Task: estimate the r2SCAN meta-GGA result for Mn₂TiGa (space group P4/mmm).
Answer: volume of the conventional unit cell (Z = 1) 54.36 Å³

Task: estimate the DFT (PBE) result for Ni (space group Fm-3m).
Answer: volume of the conventional unit cell (4 atoms) 43.61 Å³

Task: estimate the r2SCAN+rVV10 result for CaCuSb (space group P63/mmc).
Answer: volume of the conventional unit cell 137.9 Å³, number of atoms in the cell 6 and volume per atom 22.98 Å³

Q: What does r2SCAN meta-GGA give for Zn3V2O8 (space group Cmce)?
A: The volume of the conventional unit cell is 575.6 Å³ and the number of atoms in the cell is 52.

Task: estimate the r2SCAN meta-GGA result for LaHTe₂ (space group P2₁/m).
Answer: volume of the conventional unit cell 246.4 Å³ and number of formula units Z 2

Task: estimate the WC result for AlB2-type ScB2 (space group P6/mmm).
Answer: volume of the conventional unit cell 29.62 Å³ and number of atoms in the cell 3

Q: What does PET-OMat-S+D3(BJ) (machine-learned potential) give for In₄PAs₂Sb (space group Aem2)?
A: The volume of the conventional unit cell (32 atoms) is 938.0 Å³.

Task: estimate the r2SCANh result for Ga₂BiP (space group I4̄2d).
Answer: volume of the conventional unit cell (16 atoms) 401.4 Å³ and volume per atom 25.09 Å³

Q: What does r2SCAN meta-GGA give for ordered Hg₀.₅Mg₀.₅Se (space group P6₃mc)?
A: The volume of the conventional unit cell (8 atoms) is 223.3 Å³.

Task: estimate the DFT (PBE) result for RhPt (space group R3̄m).
Answer: volume of the conventional unit cell (hexagonal axes) 89.09 Å³ and number of atoms in the cell 6

Task: estimate the r2SCAN+U result for K2NaCrO4 (space group I-4).
Answer: volume of the conventional unit cell (Z = 2) 261.4 Å³

Task: estimate the HSE06 hybrid DFT result for Ag₂PbTiS₂Se₂ (space group C2) (remark: doubtful: it relaxed to a cell whose proportions differ from the given one's by over 8%).
Answer: volume of the conventional unit cell 424.4 Å³, number of formula units Z 2 and volume per atom 26.53 Å³